When strontium orthogermanate (Sr2GeO4) (Fddd) is calculated with PET-OMat-S (machine-learned potential), the isotropic average of the lattice thermal conductivity tensor at 300 K is 4.198 W/mK and the average lattice thermal conductivity of the isotopically pure crystal at 300 K is 4.215 W/mK.
We ran r2SCAN meta-GGA on CuAu-ordered copper indium diselenide ((001) in-plane biaxial strain of +3%) and found that its isotropic average of the lattice thermal conductivity tensor at 300 K is 6.736 W/mK, its lattice contribution to the thermal conductivity normal to the c axis at 300 K is 7.147 W/mK, its lattice contribution to the c-axis thermal conductivity at 300 K is 5.914 W/mK and its average lattice thermal conductivity of the isotopically pure crystal at 300 K is 6.780 W/mK. When unstrained CuInSe2 (chalcopyrite, I-42d) is measured, the thermal conductivity is 0.086 W/(cm K) and the thermal conductivity is 3.7 W/(m K) (300 K).
We ran DFT (PBEsol) on indium phosphide (InP) and found that its isotropic average of the lattice thermal conductivity tensor at 300 K is 65.37 W/mK and its average lattice thermal conductivity of the isotopically pure crystal at 300 K is 66.08 W/mK. In the lab, it shows a thermal conductivity of 0.68 W/(cm K) (300 K, n-type).
We ran PET-OMAD-S (machine-learned potential) on 2H-zinc sulphide ((10-10) in-plane biaxial strain of +2%) and found that its isotropic average of the lattice thermal conductivity tensor at 300 K is 33.23 W/mK, its lattice contribution to the thermal conductivity normal to the c axis at 300 K is 32.65 W/mK, its lattice contribution to the c-axis thermal conductivity at 300 K is 34.40 W/mK and its average lattice thermal conductivity of the isotopically pure crystal at 300 K is 36.55 W/mK. Experimentally, unstrained ZnS (cubic, F-43m) has a thermal conductivity of 26.6 W/(m K) (single crystal, 298 K). Experimentally, unstrained ZnS (wurtzite, P63mc) has a thermal conductivity of 27 W/(m K) (in the basal plane). Experimentally, unstrained ZnS (zincblende, F-43m) has a thermal conductivity of 0.26 W/(cm K) (300 K).
We ran r2SCAN meta-GGA on Cd6SeTe5 (P-4m2) (remark: doubtful) and found that its isotropic average of the lattice thermal conductivity tensor at 300 K is 4.644 W/mK, its lattice contribution to the thermal conductivity normal to the c axis at 300 K is 4.838 W/mK, its lattice contribution to the c-axis thermal conductivity at 300 K is 4.255 W/mK and its average lattice thermal conductivity of the isotopically pure crystal at 300 K is 4.709 W/mK.
We ran PET-MAD-S 1.6+D3(BJ) (machine-learned potential) on ordered Mg0.5Cd0.5S0.5Se0.5 (Pmm2) ((010) in-plane biaxial strain of +1.6%) and found that its isotropic average of the lattice thermal conductivity tensor at 300 K is 9.610 W/mK and its average lattice thermal conductivity of the isotopically pure crystal at 300 K is 10.03 W/mK.
When ordered Mg0.5Zn0.5O (Cmmm) is calculated with DFT (PBEsol), the isotropic average of the lattice thermal conductivity tensor at 300 K is 26.69 W/mK and the average lattice thermal conductivity of the isotopically pure crystal at 300 K is 28.29 W/mK.